## EuZnSi (P63/mmc)
mBEEF results
total magnetic moment: 7.01 μB per formula unit

## Ba<sub>2</sub>Zn<sub>3</sub>Ge<sub>5</sub> (P-4m2)
r2SCAN results
total magnetic moment: 0.00 μB per formula unit

## YLuCu<sub>4</sub>O<sub>8</sub> (I-4)
PBEsol results
remark: another spin order may be lower
total magnetic moment: 1.70 μB per formula unit

## Sr7Mg16PdO24 (Fmm2)
PBE0 results
total magnetic moment: 0.00 μB per formula unit

## Hf3ZrO8 (P1)
r2SCAN results
total magnetic moment: 0.00 μB per formula unit

## KCu<sub>6</sub>Cl<sub>12</sub> (R-3)
r2SCAN+rVV10 results
total magnetic moment: 5.00 μB per formula unit

## W2VSe4Te2 (P3m1)
rVV10 results
total magnetic moment: 0.96 μB per formula unit

## HfMnPt<sub>2</sub> (P4/mmm)
r2SCAN results
total magnetic moment: 0.00 μB per formula unit

## V3CrP4 (P-6m2)
r2SCAN results
total magnetic moment: 0.00 μB per formula unit

## Zr2Ti2Nb5Pb (P4/mmm)
r2SCAN results
total magnetic moment: 0.00 μB per formula unit

## double perovskite Ba<sub>2</sub>CaTeO<sub>6</sub>
HSE06 results
total magnetic moment: 0.00 μB per formula unit

## VOF (Pmmn)
LDA results
remark: other calculations of this phase find no net moment
total magnetic moment: 2.00 μB per formula unit